Computed values

rhombohedral FeCu$_{2}$Ba$_{2}$O$_{6}$ (space group R$\bar{3}$m, #166); r2SCAN+U; total magnetic moment per atom 0.2 μ_B/atom
CaFeRhAs2 (space group I-4m2); r2SCAN meta-GGA; total magnetic moment per atom 0.0 μ_B/atom
orthorhombic PtSrBa$_{14}$ (space group Amm2, #38); r2SCAN meta-GGA; total magnetic moment per atom 0.0 μ_B/atom
monoclinic CoMgO$_{2}$ (space group P2$_{1}$/m, #11); r2SCAN+U; total magnetic moment per atom 0.0 μ_B/atom
monoclinic BiRh$_{2}$Sb (space group P2$_{1}$/m, #11); r2SCAN+D4; total magnetic moment per atom 0.0 μ_B/atom
orthorhombic MnCa$_{2}$N$_{3}$ (space group Cmce, #64); r2SCAN meta-GGA; total magnetic moment per atom 0.0 μ_B/atom
1T-titanium(IV) telluride (space group P$\bar{3}$m1, #164); revPBE+D3; total magnetic moment per atom 0.0 μ_B/atom
lacunar spinel V$_{4}$GaS$_{8}$ (space group F$\bar{4}$3m, #216); rVV10; total magnetic moment per atom 0.1 μ_B/atom [expt.: saturation moment per atom 0.062 μB]